compound  method  remark  computed Tauc bandgap E_g [eV]
amorphous Ge₃₀In₁₂S₅₈  r2SCAN with HSE06's shift  a learned potential made the glass; this method failed a lab check: Tauc gap, between like materials  1.53